| Compound | Space group | Functional | Result |
|---|---|---|---|
| K2AcRu2O7 | I4/mmm | DFT (r2SCAN) | energy above hull 0.0 meV/atom; cohesive energy 5.09 eV/atom; states at Fermi level 0.11 per eV per atom; unenhanced Sommerfeld coefficient 3.2 mJ/(mol K²); density 6.14 g/cm³; formation energy with spin-orbit coupling -1.949 eV/atom |
| orthorhombic Zr2Cu4Zn5 | Fmmm | DFT (r2SCAN) | energy above hull 78 meV/atom; cohesive energy 3.29 eV/atom; states at Fermi level 0.27 per eV per atom; unenhanced Sommerfeld coefficient 7.0 mJ/(mol K²); density 7.58 g/cm³ |
| orthorhombic RhCuGa6 | Cmmm | DFT (r2SCAN) | energy above hull 67 meV/atom; cohesive energy 3.50 eV/atom; states at Fermi level 0.39 per eV per atom; unenhanced Sommerfeld coefficient 7.28 mJ/(mol K²); density 7.16 g/cm³ |
| tetragonal Ni5InGa2 | I4/mmm | DFT (r2SCAN) | energy above hull 80 meV/atom; cohesive energy 4.14 eV/atom; states at Fermi level 0.56 per eV per atom; unenhanced Sommerfeld coefficient 10.56 mJ/(mol K²); density 9.27 g/cm³ |
| cubic CaLaIn4 | F-43m | DFT (r2SCAN) | energy above hull 105 meV/atom; cohesive energy 3.13 eV/atom; states at Fermi level 0.70 per eV per atom; unenhanced Sommerfeld coefficient 9.90 mJ/(mol K²); density 6.52 g/cm³ |
| tetragonal Fe3Ni12Pt | P4/mmm | DFT (r2SCAN) | energy above hull 17 meV/atom; cohesive energy 4.83 eV/atom; states at Fermi level 0.74 per eV per atom; unenhanced Sommerfeld coefficient 28.0 mJ/(mol K²); density 9.96 g/cm³; formation energy with spin-orbit coupling -0.110 eV/atom |
| Mn5Pd6Sn | P2/m | DFT (r2SCAN) | energy above hull 34 meV/atom; cohesive energy 4.17 eV/atom; states at Fermi level 0.34 per eV per atom; unenhanced Sommerfeld coefficient 9.6 mJ/(mol K²); density 9.31 g/cm³; formation energy with spin-orbit coupling -0.501 eV/atom |
| monoclinic Co2Rh3Ir4 | C2/m | DFT (r2SCAN) | energy above hull 59 meV/atom; cohesive energy 6.00 eV/atom; states at Fermi level 1.05 per eV per atom; unenhanced Sommerfeld coefficient 22.23 mJ/(mol K²); density 16.32 g/cm³; formation energy with spin-orbit coupling 0.025 eV/atom |